First-principles data

| compound | space group | case | method | remark | result | experiment |
|---|---|---|---|---|---|---|
| monoclinic Cs2 Hf2 O5 | C2/m, no. 12 | - | HSE | - | theoretical least direct gap 5.41 eV; theoretical band gap with spin-orbit coupling 5.39 eV; theoretical least direct gap with spin-orbit coupling 5.39 eV | - |
| tetragonal Ag1 Cu1 Ga1 In1 Te4 | I-4, no. 82 | - | r²SCAN | - | density 5.90 g/cm³; energy above competing phases 6 meV/atom; cohesive energy 2.99 eV/atom | - |
| orthorhombic P1 Ta2 Zr1 | Cmcm, no. 63 | - | r²SCAN | - | volume 17.5 Å³ per atom | - |
| orthorhombic Mg1 N1 Sc2 | Cmcm, no. 63 | - | r²SCAN | - | nearest neighbours (Sc–N) 2.20 Å; nearest neighbours (Mg–Mg) 2.82 Å | - |
| triclinic Ca1 Cl8 Li2 Mn1 | P-1, no. 2 | - | r2SCAN+U+rVV10 | - | energy above hull 65 meV/atom; density 2.38 g/cm³ | - |
| cubic Ba2 In1 O6 Pd1 | Fm-3m, no. 225 | - | r²SCAN | - | electrons per atom (filled shells, Ba 5p) 5.9; band centre from the Fermi level (filled shells, Ba 5p) -10.33 eV; electrons per atom (filled shells, Pd 4d) 7.7; band centre from the Fermi level (filled shells, Pd 4d) -4.20 eV; electrons per atom (filled shells, In 5s) 0.5; band centre from the Fermi level (filled shells, In 5s) -5.92 eV | - |
| orthorhombic S2 Se1 Y2 | Immm, no. 71 | - | r2SCAN+rVV10 | - | nearest neighbours (Y–S) 2.72 Å; nearest neighbours (Y–Se) 2.86 Å | - |
| Ba3CaTa2O9 | P-3m1 | +3% shear strain between [1-100] and [11-20] | HSE06+BSE | - | binding energy of the lowest direct exciton 0.633 eV; refractive index at 589 nm with excitons 2.185 | - |
| trigonal Ac1 Ni1 O6 Os1 | P312, no. 149 | - | r2SCAN+U | - | field gradient Vzz (O) 4.17 ×10²¹ V/m²; field gradient's asymmetry (O) 0.72; quadrupole coupling size (O) 2.58 MHz; highest NQR line (O) 0.716 MHz | - |
| orthorhombic Ag2 Al5 La1 | Immm, no. 71 | - | r²SCAN | - | resistivity times mean free path along worst axis 24.3 ×10⁻¹⁶ Ω m² | - |
| Ga6P4SbAs | C222 | - | rSCAN | doubtful: it includes the strain energy of another functional's geometry | energy of formation -0.43 eV per atom | - |
| rhombohedral Hf2 P1 S1 | R3m, no. 160 | - | r²SCAN | - | resistivity times mean free path along worst axis 14.8 ×10⁻¹⁶ Ω m² | - |
| hexagonal C2 Ca1 Ni8 Y1 | P6/mmm, no. 191 | - | r²SCAN | - | nearest neighbours (Ni–C) 1.94 Å; nearest neighbours (Ni–Ni) 2.49 Å; nearest neighbours (Ca–Ni) 2.81 Å; nearest neighbours (Y–Ni) 2.88 Å | - |
| tetragonal O25 Ta9 V1 | I-4, no. 82 | tantalum monovacancy, 8g site at (0.12, 0.68, 1.0) | r2SCAN with HSE06 band edges | further charges may be stable | transition level above valence band (+2/-1) 1.34 eV; transition level below conduction band (+2/-1) 2.70 eV; transition level above valence band (-1/-5) 2.30 eV; transition level below conduction band (-1/-5) 1.75 eV | - |
| tetragonal Se2 Si1 | I-42d, no. 122 | - | r2SCAN+rVV10 | - | energy of formation -0.50 eV per atom | Se2 Si1 (phase not stated): formation enthalpy = -177.6 kJ/mol (single crystal, 298.15 K, fluorine combustion calorimetry) |
| orthorhombic La5 O12 Y3 | I212121, no. 24 | T = 300 K | r²SCAN | - | lattice thermal conductivity (a) 5.6 W/(m K); lattice thermal conductivity (b) 5.6 W/(m K); lattice thermal conductivity (c) 5.5 W/(m K) | - |